{"formula": "orthorhombic AgLiSe", "sg": "Cmme", "xc": "rSCAN", "unit cell volume [Å³]": 259.5, "number of atoms in the cell": 12}
{"formula": "cubic PdCr₃", "sg": "Pm3̄n", "xc": "rev-vdW-DF2", "conventional cell volume [Å³]": 98.20, "number of atoms in the cell": 8}
{"formula": "rock-salt tantalum carbide", "sg": "Fm3̄m", "xc": "PET-OMAD-S (machine-learned potential)", "unit cell volume [Å³]": 87.53, "number of atoms in the cell": 8}
{"formula": "tetragonal Ni₂Ti₂GeSi", "sg": "P4mm", "xc": "MACE-MPA-0 (machine-learned potential)", "unit cell volume (6 atoms) [Å³]": 82.86, "volume per atom [Å³]": 13.81}